BC₂Ti₂Zr (Cmcm)
functional: DFT-r2SCAN
magnetic moment: 0.00 μB/formula unit

In₂PbS₄ (Pnma)
functional: DFT-r2SCAN
total spin moment: 0.00 μB per formula unit

CdF₂·H₂O (P2₁)
functional: r²SCAN+rVV10
total magnetic moment per formula unit: 0.00 μB

Sr2MoO4 (I4/mmm)
functional: DFT-HSE06
total spin moment per formula unit: 0.00 μB